First-principles data

When Ir1 P1 Y2 (space group Amm2) is calculated with DFT (r2SCAN), the Vzz(P) is -3.80 ×10²¹ V/m² and the EFG asymmetry parameter η at the P site is 0.43. We ran DFT (r2SCAN) on Ga1 Mo4 Se8 (space group Imm2) and found that its Vzz(Ga) is 0.48 ×10²¹ V/m², its EFG asymmetry parameter η at the Ga site is 0.39, its magnitude of the Ga quadrupole coupling constant is 1.98 MHz and its highest Ga NQR frequency is 1.01 MHz. When Sc2Ir5InB2 (space group P4/mbm) is calculated with DFT (r2SCAN), the Vzz(Sc) is 0.66 ×10²¹ V/m², the EFG asymmetry parameter η at the Sc site is 0.88, the magnitude of the Sc quadrupole coupling constant is 3.52 MHz, the highest Sc NQR frequency is 0.691 MHz, the Vzz(In) is 7.51 ×10²¹ V/m² and the EFG asymmetry parameter η at the In site is 0.00. When Cs1 P1 Se5 Ti1 (space group P-1) is calculated with r2SCAN+rVV10, the Vzz(Cs) is -3.68 ×10²¹ V/m², the EFG asymmetry parameter η at the Cs site is 0.44, the magnitude of the Cs quadrupole coupling constant is 0.305 MHz, the highest Cs NQR frequency is 0.064 MHz, the Vzz(Ti) is -2.65 ×10²¹ V/m² and the EFG asymmetry parameter η at the Ti site is 0.45. When BiScTeO6 (space group P-31c) is calculated with DFT (r2SCAN), the Vzz(Bi) is -5.67 ×10²¹ V/m², the EFG asymmetry parameter η at the Bi site is 0.00, the magnitude of the Bi quadrupole coupling constant is 57.9 MHz, the highest Bi NQR frequency is 9.65 MHz, the Vzz(Sc) is 3.16 ×10²¹ V/m² and the EFG asymmetry parameter η at the Sc site is 0.00. When Ga3 Ni2 Y1 (space group P6/mmm) is calculated with DFT (r2SCAN), the Vzz(Ni) is -2.07 ×10²¹ V/m², the EFG asymmetry parameter η at the Ni site is 0.08, the magnitude of the Ni quadrupole coupling constant is 8.09 MHz and the highest Ni NQR frequency is 4.05 MHz. We ran r2SCAN+U on Cu1 O6 Ru1 Sr1 (space group C2) and found that its Vzz(Sr) is 4.25 ×10²¹ V/m², its EFG asymmetry parameter η at the Sr site is 0.51, its magnitude of the Sr quadrupole coupling constant is 31.3 MHz, its highest Sr NQR frequency is 5.11 MHz, its Vzz(Cu) is -14.6 ×10²¹ V/m² and its EFG asymmetry parameter η at the Cu site is 0.22. We ran DFT (r2SCAN) on Co3 P1 W2 (space group P63/mmc) and found that its Vzz(P) is -3.79 ×10²¹ V/m² and its EFG asymmetry parameter η at the P site is 0.00. When Au3 Sr2 (space group Immm) is calculated with DFT (r2SCAN), the Vzz(Sr) is -3.68 ×10²¹ V/m², the EFG asymmetry parameter η at the Sr site is 0.89, the magnitude of the Sr quadrupole coupling constant is 27.1 MHz and the highest Sr NQR frequency is 4.22 MHz. We ran DFT (r2SCAN) on Al7 Cu5 Sc1 (space group Imm2) and found that its Vzz(Sc) is -0.29 ×10²¹ V/m², its EFG asymmetry parameter η at the Sc site is 0.39, its magnitude of the Sc quadrupole coupling constant is 1.54 MHz and its highest Sc NQR frequency is 0.326 MHz. We ran DFT (r2SCAN) on Co8 Hf1 Mg3 (space group R3m) and found that its Vzz(Hf) is -2.51 ×10²¹ V/m², its EFG asymmetry parameter η at the Hf site is 0.00, its magnitude of the Hf quadrupole coupling constant is 205 MHz and its highest Hf NQR frequency is 43.8 MHz. We ran DFT (r2SCAN) on B6 Ir12 La1 (space group R-3m) and found that its Vzz(La) is -10.3 ×10²¹ V/m², its EFG asymmetry parameter η at the La site is 0.00, its magnitude of the La quadrupole coupling constant is 51.4 MHz, its highest La NQR frequency is 11.0 MHz and its EFG asymmetry parameter η at the B site is 0.87. We ran DFT (r2SCAN) on Au2 Pd3 Zr1 (space group Cmmm) and found that its Vzz(Zr) is 2.16 ×10²¹ V/m², its EFG asymmetry parameter η at the Zr site is 0.08, its magnitude of the Zr quadrupole coupling constant is 9.20 MHz and its highest Zr NQR frequency is 2.76 MHz. When Au1 Ba1 Sn2 (space group C2/c) is calculated with DFT (r2SCAN), the Vzz(Ba) is 2.13 ×10²¹ V/m², the EFG asymmetry parameter η at the Ba site is 0.17, the magnitude of the Ba quadrupole coupling constant is 12.2 MHz, the highest Ba NQR frequency is 6.11 MHz, the Vzz(Sn) is -13.6 ×10²¹ V/m² and the EFG asymmetry parameter η at the Sn site is 0.66. We ran r2SCAN+U on Cr1 Ir1 O6 Ti1 (space group P42nm) and found that its Vzz(Cr) is 1.72 ×10²¹ V/m², its magnitude of the Cr quadrupole coupling constant is 6.25 MHz, its highest Cr NQR frequency is 3.15 MHz, its Vzz(Ti) is 2.28 ×10²¹ V/m² and its EFG asymmetry parameter η at the Ti site is 0.22. When Ag1 F5 Ti1 (space group Immm) is calculated with DFT (r2SCAN), the Vzz(Ag) is 4.69 ×10²¹ V/m², the EFG asymmetry parameter η at the Ag site is 0.68, the Vzz(Ti) is 8.12 ×10²¹ V/m², the EFG asymmetry parameter η at the Ti site is 0.30, the magnitude of the Ti quadrupole coupling constant is 48.5 MHz and the highest Ti NQR frequency is 10.3 MHz. We ran r2SCAN+U on Br6 Li1 Pu1 Tl2 (space group P21/c) and found that its Vzz(Li) is -0.011 ×10²¹ V/m², its EFG asymmetry parameter η at the Li site is 0.90, its magnitude of the Li quadrupole coupling constant is 0.011 MHz, its highest Li NQR frequency is 0.006 MHz, its Vzz(Tl) is -3.87 ×10²¹ V/m² and its EFG asymmetry parameter η at the Tl site is 0.21. We ran r2SCAN+rVV10 on Al2 Pb1 S2 Se2 (space group Cccm) and found that its Vzz(Pb) is -9.90 ×10²¹ V/m², its EFG asymmetry parameter η at the Pb site is 0.29, its Vzz(Al) is -1.18 ×10²¹ V/m², its EFG asymmetry parameter η at the Al site is 0.33, its magnitude of the Al quadrupole coupling constant is 4.18 MHz and its highest Al NQR frequency is 1.23 MHz. We ran DFT (r2SCAN) on Cs1 Li1 Mn1 S2 (space group I-4m2) and found that its Vzz(Cs) is -3.90 ×10²¹ V/m², its EFG asymmetry parameter η at the Cs site is 0.00, its magnitude of the Cs quadrupole coupling constant is 0.324 MHz, its highest Cs NQR frequency is 0.069 MHz, its Vzz(Li) is 0.019 ×10²¹ V/m² and its EFG asymmetry parameter η at the Li site is 0.01. When F6 Rh1 Sr1 (space group R-3) is calculated with DFT (r2SCAN), the Vzz(Sr) is -0.34 ×10²¹ V/m², the EFG asymmetry parameter η at the Sr site is 0.00, the magnitude of the Sr quadrupole coupling constant is 2.50 MHz, the highest Sr NQR frequency is 0.416 MHz, the Vzz(Rh) is 24.6 ×10²¹ V/m² and the EFG asymmetry parameter η at the Rh site is 0.00. We ran DFT (r2SCAN) on Ag1 Sn1 Zr1 (space group P63mc) and found that its Vzz(Zr) is -11.1 ×10²¹ V/m², its EFG asymmetry parameter η at the Zr site is 0.00, its magnitude of the Zr quadrupole coupling constant is 47.1 MHz, its highest Zr NQR frequency is 14.1 MHz, its Vzz(Ag) is 0.82 ×10²¹ V/m² and its EFG asymmetry parameter η at the Ag site is 0.00. We ran r2SCAN+rVV10 on Fe3 Fr2 S4 (space group Ibam) and found that its Vzz(Fr) is -18.3 ×10²¹ V/m², its EFG asymmetry parameter η at the Fr site is 0.12, its Vzz(S) is -2.67 ×10²¹ V/m², its EFG asymmetry parameter η at the S site is 0.67, its magnitude of the S quadrupole coupling constant is 4.47 MHz and its highest S NQR frequency is 2.40 MHz. We ran r2SCAN+rVV10 on Ba2AlPuS5 (space group Cmc21) and found that its Vzz(Al) is -1.95 ×10²¹ V/m², its EFG asymmetry parameter η at the Al site is 0.44, its magnitude of the Al quadrupole coupling constant is 6.90 MHz and its highest Al NQR frequency is 2.00 MHz. We ran r2SCAN+U on Cs1 F7 Pu2 (space group Cmmm) and found that its Vzz(Cs) is -7.73 ×10²¹ V/m², its EFG asymmetry parameter η at the Cs site is 0.71, its magnitude of the Cs quadrupole coupling constant is 0.641 MHz and its highest Cs NQR frequency is 0.130 MHz. When P1 Ta1 V2 (space group Cmcm) is calculated with DFT (r2SCAN), the Vzz(Ta) is -9.59 ×10²¹ V/m², the EFG asymmetry parameter η at the Ta site is 0.19, the magnitude of the Ta quadrupole coupling constant is 735 MHz, the highest Ta NQR frequency is 157 MHz, the Vzz(V) is -2.52 ×10²¹ V/m² and the EFG asymmetry parameter η at the V site is 0.42. When Br2 Cl1 P1 Zn3 (space group Pm) is calculated with r2SCAN+rVV10, the Vzz(P) is -1.34 ×10²¹ V/m², the EFG asymmetry parameter η at the P site is 0.97, the Vzz(Cl) is -11.2 ×10²¹ V/m², the EFG asymmetry parameter η at the Cl site is 0.86, the magnitude of the Cl quadrupole coupling constant is 22.1 MHz and the highest Cl NQR frequency is 12.3 MHz. We ran r2SCAN+rVV10 on Bi2 Ca1 Sr1 Zn1 (space group Cmc21) and found that its Vzz(Sr) is 2.53 ×10²¹ V/m², its EFG asymmetry parameter η at the Sr site is 0.35, its magnitude of the Sr quadrupole coupling constant is 18.7 MHz, its highest Sr NQR frequency is 3.08 MHz, its Vzz(Ca) is 1.00 ×10²¹ V/m² and its EFG asymmetry parameter η at the Ca site is 0.05. We ran r2SCAN+rVV10 on Br4 Ra1 Rb2 (space group I-42d) and found that its Vzz(Br) is 4.40 ×10²¹ V/m², its EFG asymmetry parameter η at the Br site is 0.60, its magnitude of the Br quadrupole coupling constant is 32.8 MHz and its highest Br NQR frequency is 17.4 MHz. When ordered MnTe0.5Se1.5 (space group Pm) is calculated with r2SCAN+rVV10, the Vzz(Te) is -4.50 ×10²¹ V/m² and the EFG asymmetry parameter η at the Te site is 0.28. When Ba2 Pd6 Si1 Sn1 (space group C2/m) is calculated with DFT (r2SCAN), the Vzz(Si) is -4.29 ×10²¹ V/m² and the EFG asymmetry parameter η at the Si site is 0.29. When Co4 Fe1 Zn2 (space group Cmmm) is calculated with DFT (r2SCAN), the Vzz(Fe) is 0.37 ×10²¹ V/m², the EFG asymmetry parameter η at the Fe site is 0.65, the Vzz(Zn) is 1.63 ×10²¹ V/m², the EFG asymmetry parameter η at the Zn site is 0.46, the magnitude of the Zn quadrupole coupling constant is 4.81 MHz and the highest Zn NQR frequency is 1.39 MHz. When CsNaSr2Cl6 (space group R3) is calculated with r2SCAN+rVV10, the Vzz(Cs) is 7.35 ×10²¹ V/m², the EFG asymmetry parameter η at the Cs site is 0.00, the magnitude of the Cs quadrupole coupling constant is 0.610 MHz, the highest Cs NQR frequency is 0.131 MHz, the Vzz(Na) is 0.055 ×10²¹ V/m² and the EFG asymmetry parameter η at the Na site is 0.00.